First-principles data

Mg$_{2}$CdZnSe$_{4}$ [Cm] by GGA-PBEsol -> unit-cell volume 409.1 Å³, number of atoms in the cell 16, volume per atom 25.57 Å³
LiSc$_{5}$In$_{3}$ [P6$_{3}$/mcm] by r²SCAN -> unit-cell volume (18 atoms) 406.8 Å³
Be$_{4}$Se$_{3}$O [P$\bar{4}$3m] by r2SCAN+D4 -> unit-cell volume (Z = 1) 111.9 Å³
Li2TlSb [Fm-3m] by DFT-LDA -> unit-cell volume (Z = 4) 320.0 Å³
Zr$_{4}$IrCu [Cmmm] by DFT-LDA -> unit-cell volume (Z = 2) 218.5 Å³
ScGaAlN$_{3}$ [I4mm] by CHGNet 0.3.0 (machine-learned potential) -> unit-cell volume (Z = 2) 120.7 Å³, volume per atom 10.06 Å³
Li5Al10Nb3V2N20 [P21/m] by r²SCAN -> unit-cell volume 820.8 Å³, number of formula units Z 2
InSnP [I4mm] by r²SCAN -> unit-cell volume (Z = 2) 141.2 Å³
Zr$_{7}$Pt$_{3}$ [P6$_{3}$mc] by r²SCAN -> unit-cell volume 432.6 Å³, number of atoms in the cell 20
Fe$_{2}$Au$_{5}$As$_{3}$ [P2$_{1}$] by r2SCAN+rVV10 -> unit-cell volume (20 atoms) 333.2 Å³
PtGe [Pm$\bar{3}$m] by PET-OMat-S (machine-learned potential) -> unit-cell volume (2 atoms) 32.60 Å³
SnPtO$_{4}$ [I4$_{1}$md] by HSE -> unit-cell volume 273.6 Å³, number of atoms in the cell 24